We ran PBEsol+DMFT on cubic rhodium fluoride RhF3 in Fd-3m and found that its long-time d-shell moment in the paramagnet (maximum over sites) is 0.000 μB and its largest instantaneous d-shell magnetic moment is 0.821 μB.
When rhombohedral NbSeSH in R3m (SL with (m, n) = (1, 1)) is calculated with PBEsol+DMFT, the long-time d-shell moment in the paramagnet (maximum over sites) is 0.076 μB and the largest instantaneous d-shell magnetic moment is 1.653 μB.
We ran PBEsol+DMFT on the (001) surface of Rh2WO6 in P42/mnm (9.0 Å film) and found that its long-time d-shell moment in the paramagnet (maximum over sites) is 0.041 μB and its largest instantaneous d-shell magnetic moment is 1.080 μB.
We ran PBEsol+DMFT on hexagonal TaRu3 intermetallic in P6_3/mmc and found that its long-time d-shell moment in the paramagnet (maximum over sites) is 0.127 μB, its largest instantaneous d-shell magnetic moment is 1.537 μB and its QP mass enhancement is 1.164.
We ran PBEsol+DMFT on rhombohedral sodium rhodium fluoride NaRhF6 in R-3 and found that its long-time d-shell moment in the paramagnet (maximum over sites) is 1.669 μB and its largest instantaneous d-shell magnetic moment is 2.033 μB.
When Sr3HfV2O9 in P-3m1 is calculated with PBEsol+DMFT, the long-time d-shell moment in the paramagnet (maximum over sites) is 0.607 μB and the largest instantaneous d-shell magnetic moment is 1.577 μB.
When cubic cesium chromium bromide Cs2CrBr6 in Fm-3m ([110] axis strained by +3%, remaining dimensions unchanged) is calculated with PBEsol+DMFT, the long-time d-shell moment in the paramagnet (maximum over sites) is 3.145 μB and the largest instantaneous d-shell magnetic moment is 3.381 μB.
We ran PBEsol+DMFT on tetragonal CoRu2Ag intermetallic in P4/mmm (in the unit cell of CoRu2Cu) and found that its long-time d-shell moment in the paramagnet (maximum over sites) is 0.405 μB, its largest instantaneous d-shell magnetic moment is 1.559 μB and its QP mass enhancement is 1.468.
When the neutral V(Ni) defect in hexagonal Fe2CoNi intermetallic in P-6m2 (supercell size: 36 atoms) is calculated with PBEsol+DMFT, the long-time d-shell moment in the paramagnet (maximum over sites) is 1.528 μB and the largest instantaneous d-shell magnetic moment is 2.270 μB.
When CoCu6 in R-3 is calculated with PBEsol+DMFT, the long-time d-shell moment in the paramagnet (maximum over sites) is 1.100 μB, the largest instantaneous d-shell magnetic moment is 1.629 μB and the QP mass enhancement is 2.817.
We ran PBEsol+DMFT on cubic Cr3Al intermetallic in Pm-3n and found that its long-time d-shell moment in the paramagnet (maximum over sites) is 0.177 μB, its largest instantaneous d-shell magnetic moment is 1.981 μB and its QP mass enhancement is 1.278.
We ran PBEsol+DMFT on orthorhombic magnesium nickel gallium oxide MgNiGaO4 in Imma and found that its long-time d-shell moment in the paramagnet (maximum over sites) is 0.952 μB, its largest instantaneous d-shell magnetic moment is 1.365 μB and its QP mass enhancement is 3.959.
When orthorhombic Co4Pd3Ni intermetallic in Immm is calculated with PBEsol+DMFT, the long-time d-shell moment in the paramagnet (maximum over sites) is 1.646 μB and the largest instantaneous d-shell magnetic moment is 1.896 μB.
When a (100) film of Rb2NaMnF6 (about 12 Å thick, with Cl for the outermost F) is calculated with PBEsol+DMFT, the long-time d-shell moment in the paramagnet (maximum over sites) is 4.097 μB and the largest instantaneous d-shell magnetic moment is 4.179 μB.
When heazlewoodite (Ni3S2) is calculated with PBEsol+DMFT, the long-time d-shell moment in the paramagnet (maximum over sites) is 0.088 μB, the largest instantaneous d-shell magnetic moment is 1.035 μB and the QP mass enhancement is 1.492.
We ran PBEsol+DMFT on the S(N) defect (next to 6 Ti) in hexagonal titanium vanadium aluminum nitride Ti2V2AlN3 in P6_3/mmc (dopant: S, 5.56%) and found that its long-time d-shell moment in the paramagnet (maximum over sites) is 0.495 μB and its largest instantaneous d-shell magnetic moment is 1.919 μB.
When Mg4RhAg in P4/mmm is calculated with PBEsol+DMFT, the long-time d-shell moment in the paramagnet (maximum over sites) is 0.027 μB, the largest instantaneous d-shell magnetic moment is 0.931 μB and the QP mass enhancement is 1.024.
We ran PBEsol+DMFT on hexagonal Ta3Ti3Ge2Si in P-62m and found that its long-time d-shell moment in the paramagnet (maximum over sites) is 0.139 μB, its largest instantaneous d-shell magnetic moment is 1.618 μB and its QP mass enhancement is 1.113.
When orthorhombic PdAu2 intermetallic in Fmmm is calculated with PBEsol+DMFT, the long-time d-shell moment in the paramagnet (maximum over sites) is 0.011 μB, the largest instantaneous d-shell magnetic moment is 0.626 μB and the QP mass enhancement is 1.023.
When trigonal VWS3Se in P3m1 is calculated with PBEsol+DMFT, the long-time d-shell moment in the paramagnet (maximum over sites) is 0.558 μB, the largest instantaneous d-shell magnetic moment is 1.836 μB and the QP mass enhancement is 1.548.
We ran PBEsol+DMFT on rhombohedral hafnium titanium chromium nitride HfTi2Cr2N5 in R-3m (remark: not the ground state) and found that its long-time d-shell moment in the paramagnet (maximum over sites) is 1.785 μB and its largest instantaneous d-shell magnetic moment is 2.365 μB.
We ran PBEsol+DMFT on TaRhCoCu in F-43m and found that its long-time d-shell moment in the paramagnet (maximum over sites) is 0.097 μB, its largest instantaneous d-shell magnetic moment is 1.444 μB and its QP mass enhancement is 1.217.
When tetragonal Sr2TaNbN2O4 in P4cc is calculated with PBEsol+DMFT, the long-time d-shell moment in the paramagnet (maximum over sites) is 0.000 μB and the largest instantaneous d-shell magnetic moment is 1.458 μB.
We ran PBEsol+DMFT on cubic VPt2Al intermetallic in Fm-3m (in the unit cell of VNi2Al) and found that its long-time d-shell moment in the paramagnet (maximum over sites) is 1.250 μB, its largest instantaneous d-shell magnetic moment is 2.188 μB and its QP mass enhancement is 1.931.